Calculated properties

hexagonal InFeO3 (P6_3/mmc) by r²SCAN+U → stabilisation energy of spiral magnetic order with respect to the lowest-energy collinear order 11.9 meV per magnetic atom, twist rate of the spin spiral 718 ° per nm, modulation period of the spiral spin structure 5 angstrom, departure from collinearity between the closest mutually rotated neighbouring moments in the spiral 60 deg
AlPtIrMn2Si (P2_1/m) by r2SCAN meta-GGA → stabilisation energy of spiral magnetic order with respect to the lowest-energy collinear order 0.0 meV per magnetic atom, twist rate of the spin spiral 0 ° per nm, departure from collinearity between the closest mutually rotated neighbouring moments in the spiral 0.00 deg, relative reduction in the energy cost of a spin twist due to competing magnetic couplings 30 %